compound; space group; method; unit cell volume (hexagonal axes, 30 atoms) [Å³]
Sn4PbTe5; R-3m; r²SCAN; 986.3